Calculated properties

Compound & Symmetry & System & Functional & Result \\
\hline
trigonal Ac1 Cr2 O8 Rb1 & P$\bar{3}$m1, no. 164 & - & HSE06 & calculated bandgap 4.3 eV \\
trigonal Ag5 Ge2 O6 & P$\bar{3}$1m, no. 162 & - & r2SCAN & shear modulus 48.8 GPa; Young's modulus 133 GPa; ν 0.36; ρ 8.01 g/cm^3; hydrostatic bulk modulus 157 GPa; Ranganathan–Ostoja-Starzewski anisotropy index 2.4 \\
Fd-3m Y2Ti2O7(110) on Fm-3m GeTe(110) & - & - & r2SCAN+rVV10 & separation work 0.50 J/m²; minimum interfacial distance 1.87 Å; interfacial dipole energy -1.23 eV \\
Zr2Ti4Ga3N3 & C2/c & - & r2SCAN & density of states at the Fermi level 0.37 per eV per atom \\
monoclinic Ba3 Cu2 Rb2 S10 Sb2 & C2/m, no. 12 & - & r2SCAN+rVV10 & phonon cutoff frequency 419 1/cm; average phonon frequency ⟨ω⟩ 157 1/cm; Debye temperature Θ$_{D}$ based on the mean phonon frequency ⟨ω⟩ 302 K; maximum phonon gap 53 1/cm; zero-point energy 29.2 meV/atom; specific heat at constant volume at 298 K 0.349 J/(g K) \\
Sc2TaNbN4 & R3m & 2 + 2 superlattice & HSEsol+SOC & calculated bandgap 0.4 eV \\
SrCuZn2Ga & Imm2 & - & PBEsol+D3(BJ) & heat of formation -0.2 eV per atom \\
orthorhombic Mn3 Pb1 & Cmcm, no. 63 & - & PBEsol & lowest q = 0 optical phonon frequency ν$_{opt}$ (minus sign if imaginary) 19.89 1/cm \\
orthorhombic CuH$_{3}$IO$_{6}$·H$_{2}$O & P2$_{1}$2$_{1}$2$_{1}$, no. 19 & - & r2SCAN+rVV10 & Cu 3d orbital occupancy per atom 9.2; centroid of the occupied Cu 3d PDOS (E$_{VBM}$ = 0) -1.98 eV; H 1s orbital occupancy per atom 0.3; centroid of the occupied H 1s PDOS (E$_{VBM}$ = 0) -7.44 eV; I 5p orbital occupancy per atom 1.5; centroid of the occupied I 5p PDOS (E$_{VBM}$ = 0) -7.69 eV \\
rhombohedral La2 Mg15 Zn2 & R$\bar{3}$m, no. 166 & - & r2SCAN & resistivity–mean free path product along the worst axis 28.5 ×10⁻¹⁶ Ω m² \\
monoclinic Al2 As3 In1 & Cc, no. 9 & In-on-Al antisite defect (InAl), site 4a at 0.0 0.25 0.5, in the growth that favours it most & r2SCAN+rVV10 with HSE06 band edges & defect formation energy at the valence band maximum (q = 0) 0.06 eV \\
monoclinic As1 Ru1 Se1 & P2$_{1}$, no. 4 & O substituting for Se (OSe), site 2a at 0.16 0.37 0.57 & r2SCAN with HSE06 band edges & zero-phonon energy for hole capture at a centre of charge -1 1.28 eV; relaxation energy for hole capture in charge state -1 0.31 eV; average phonon energy for hole capture in charge state -1 26 meV; lower bound on the electron–phonon coupling strength (Huang–Rhys S) for hole capture at defect charge -1 11.8; crossing-point barrier for nonradiative multiphonon hole capture by the center in charge state -1 0.76 eV; free-to-bound emission peak (radiative hole capture, initial q = -1) 0.97 eV \\
monoclinic As1 Co1 Ge1 O6 & C2/c, no. 15 & - & HSE06 & calculated bandgap 2.2 eV \\
MgGa2GeN4 & I-42m & - & r2SCAN & maximum thickness-shear electromechanical coupling coefficient k² 2.1 %; maximum effective transverse piezoelectric coefficient e$_{31}$,f 0.58 C/m2; highest figure of merit for piezoelectric energy harvesting 3.9 GPa \\
Rb2Tl2PbCl6 & C2/m & - & r2SCAN+rVV10 & main component V$_{zz}$ of the EFG tensor at Rb -2.31 ×10²¹ V/m²; electric field gradient asymmetry η at the rubidium nucleus 0.79; magnitude of the Rb quadrupole coupling constant 7.44 MHz; highest ν$_{NQR}$(Rb) 4.09 MHz; main component V$_{zz}$ of the EFG tensor at Tl 2.27 ×10²¹ V/m²; electric field gradient asymmetry η at the thallium nucleus 0.29 \\
LaYCu2O4 & P-3m1 & - & mBEEF & heat of formation -2.6 eV per atom \\